{"compound": "β-CrO(OH)", "space_group": "Pmn21", "method": "a test of r2SCAN+U's magnetic order (no splitting calculated)", "HSE06 mean altermagnetic band splitting [eV]": 0.000}
{"compound": "Al2 C1 O1", "space_group": "R-3m", "system": "+3% biaxial strain in the (11-20) plane, other dimensions held", "method": "MACE-MPA-0 (machine-learned potential)", "strain energy E_s [meV atom⁻¹]": 21.89, "average of the two in-plane principal stresses (tension taken as positive) [GPa]": 10.31}
{"compound": "ordered ZnSe0.5Te0.5", "space_group": "P3m1", "system": "at 1 GPa", "method": "GGA-PBEsol", "lowest optical phonon frequency at Γ (imaginary shown as negative) [cm-1]": 27.31}
{"compound": "Bi1 In1 O2", "space_group": "R-3m", "method": "r²SCAN", "a-axis lattice constant [Å]": 3.348, "lattice constant c [Å]": 20.70, "crystal density [g/cm^3]": 8.818, "mean nearest-neighbour distance [Å]": 2.252, "average nearest-neighbor distance around Bi (CN = 2) [Å]": 2.379}
{"compound": "Cu1 P1 Ru1", "space_group": "Pmn21", "system": "99Ru Mössbauer resonance", "method": "r²SCAN", "Ru IS vs. Ru metal [mm/s]": -0.47, "eQV_zz(Ru) [mm/s]": -0.26, "main component V_zz of the EFG tensor at Ru [×10²¹ V/m²]": -3.33, "η of the EFG at Ru": 0.18}
{"compound": "Cu1 Sn1 Tm1", "space_group": "P63/mmc", "method": "r²SCAN", "tin 5p occupation number per atom": 3.4, "DOS-weighted average of E − E_F over occupied Sn 5p states [eV]": -2.77}
{"compound": "MgCd7Te8", "space_group": "F-43m", "method": "derived from HSE06, and from the study of doping limits (r2SCAN+rVV10, against HSE06's band edges)", "energy difference between the n-type and p-type doping limits [eV]": 1.96}
{"compound": "La1 Mn1 O6 Sr1 Ti1", "space_group": "Pc", "method": "r2SCAN+U", "energy above the hull (EAH) [meV atom⁻¹]": 29, "crystal density [g/cm^3]": 5.86}
{"compound": "SnS2(0001) on top of hexagonal BN(0001)", "method": "r2SCAN+rVV10 with HSE06 band edges", "hole barrier from SnS2 into BN [eV]": -0.601, "electron barrier from BN into SnS2 [eV]": -3.83}
{"compound": "Ta3Au2", "space_group": "I4/mmm", "method": "GGA-PBEsol", "density of states within about 0.2 eV of the Fermi energy [states/eV per atom]": 0.605, "Hill-averaged shear modulus G_H [GPa]": 77.65, "Young's modulus E in the Hill approximation [GPa]": 208.1, "elastic tensor component C11 [GPa]": 276.9, "elastic tensor component C12 [GPa]": 208.6, "elastic tensor component C13 [GPa]": 165.5}
{"compound": "ordered Mg0.2Cd0.8Se", "space_group": "I-4", "system": "native Cd interstitial", "method": "HSE", "remark": "further charges may be stable", "charge-state transition level (2+/+) referenced to the VBM [eV]": 1.84, "charge-state transition level (2+/+) under the CBM [eV]": 0.10, "charge-state transition level (+/0) referenced to the VBM [eV]": 1.92, "charge-state transition level (+/0) under the CBM [eV]": 0.02}
{"compound": "K2Cu3ZnF12", "space_group": "R-3m", "method": "r²SCAN", "net magnetic moment μ [μB per atom]": 0.08}